Calculated properties

- ordered Hf₀.₇₅Zr₀.₂₅S₁.₇₅Se₀.₂₅ in P3m1, point defect Sb_Hf (site 2 of 3), 1/12 substitution: r²SCAN+rVV10+SOC (remark: doubtful: it includes the strain energy of another functional's geometry) substitution energy 4.79 eV
- BaYCo₂O₅ in P1: r²SCAN+U intraband plasma frequency 1.91 eV, square root of the mean-square Fermi velocity 5.22 ×10⁵ m/s, product of resistivity and mean free path 75.4 ×10⁻¹⁶ Ω m², plasma frequency along the direction where it is lowest 0.10 eV, max. plasma freq. 2.58 eV, ρ × λ (best axis) 38.2 ×10⁻¹⁶ Ω m²
- MgIn2SeS3 in P1: DFT (LDA) formation energy from the elements -0.87 eV atom⁻¹
- Hf3Mn2Ir in P4/mmm, (101) surface, 12.0 Å film: GAM computed band gap 0.00 eV